Computed values

Q: What does r2SCAN meta-GGA give for Al2RhO5 (C2/c)?
A: The volume of the unit cell is 1466 Å³ and the number of formula units Z is 20.

Task: estimate the r2SCAN+rVV10 result for RbZnScTe3 (Cmcm).
Answer: volume of the unit cell 765.1 Å³, number of formula units Z 4 and volume per atom 31.88 Å³

Q: What does PET-MAD-S 1.6 (machine-learned potential) give for Al13P2 (R-3m, rhombohedral)?
A: The volume of the unit cell (hexagonal axes, 45 atoms) is 1099 Å³.

Q: What does r2SCAN meta-GGA give for Ba2CdTe3 (Pnma, orthorhombic)?
A: The volume of the unit cell (Z = 4) is 919.4 Å³ and the volume per atom is 38.31 Å³.

Q: What does DFT (PBE) give for Lu3PbS4 (Pm-3m, cubic)?
A: The volume of the unit cell (8 atoms) is 171.4 Å³.

Q: What does r2SCAN meta-GGA give for ordered Sr0.25Ca0.75O2 (P2, monoclinic)?
A: The volume of the unit cell (12 atoms) is 158.6 Å³ and the volume per atom is 13.22 Å³.

Task: estimate the r2SCAN meta-GGA result for Sc2Mo (P4/nmm).
Answer: volume of the unit cell (Z = 2) 128.2 Å³

Task: estimate the PET-OMat-S (machine-learned potential) result for Ta2Ti3CN4 (P-6m2).
Answer: volume of the unit cell 104.4 Å³, number of formula units Z 1 and volume per atom 10.44 Å³

Q: What does r2SCAN meta-GGA give for Rh2ZnSn (P4/mmm, tetragonal)?
A: The volume of the unit cell is 60.00 Å³, the number of formula units Z is 1 and the volume per atom is 15.00 Å³.

Task: estimate the PBE0 result for Ba2In2Se5 (Pbca, orthorhombic).
Answer: volume of the unit cell 2277 Å³ and number of atoms in the cell 72

Q: What does r2SCAN meta-GGA give for ScMgPt2 (P4/mmm, tetragonal)?
A: The volume of the unit cell (4 atoms) is 66.48 Å³.

Task: estimate the PBE0 result for GdAl2 (Fd-3m, cubic).
Answer: volume of the unit cell (24 atoms) 492.7 Å³

Q: What does r2SCAN+SOC give for Nb3C2 (P-3m1, trigonal)?
A: The volume of the unit cell is 65.40 Å³, the number of formula units Z is 1 and the volume per atom is 13.08 Å³.

Q: What does CHGNet 0.3.0 (machine-learned potential) give for Sr2CoReO6 (P2_1/c, monoclinic) (remark: not the ground state)?
A: The volume of the unit cell (Z = 2) is 254.3 Å³.

Q: What does rVV10 give for BiSbSTe2 (P2/m, monoclinic)?
A: The volume of the unit cell (10 atoms) is 319.6 Å³ and the volume per atom is 31.96 Å³.

Task: estimate the DFT-LDA result for Cs2SnCl4Br2 (I4/mmm, tetragonal).
Answer: volume of the unit cell (Z = 2) 523.5 Å³

Task: estimate the DFT (PBEsol) result for InAlPSb (Pmm2, orthorhombic).
Answer: volume of the unit cell 107.9 Å³ and number of formula units Z 1

Q: What does SevenNet-l3i5 (machine-learned potential) give for Hf2MnSe4 (C2/m)?
A: The volume of the unit cell (14 atoms) is 301.7 Å³.

Q: What does r2SCAN+D4 give for VAu2 (Cmcm, orthorhombic)?
A: The volume of the unit cell is 198.0 Å³, the number of atoms in the cell is 12 and the volume per atom is 16.50 Å³.

Task: estimate the HSE06+D3 result for wurtzite-stannite Cu2CdSiS4.
Answer: volume of the unit cell (Z = 2) 298.4 Å³

Task: estimate the DFT-LDA result for LiAlS2 (P3m1, trigonal).
Answer: volume of the unit cell (4 atoms) 66.51 Å³ and volume per atom 16.63 Å³

Task: estimate the r2SCAN meta-GGA result for La2PtSi2 (C2/m, monoclinic).
Answer: volume of the unit cell (Z = 4) 465.4 Å³

Q: What does SOGGA give for CoSi (Pnma)?
A: The volume of the unit cell is 89.12 Å³ and the number of atoms in the cell is 8.

Task: estimate the PET-OMat-S (machine-learned potential) result for CaAg3Ga (I4mm, tetragonal).
Answer: volume of the unit cell (Z = 2) 217.1 Å³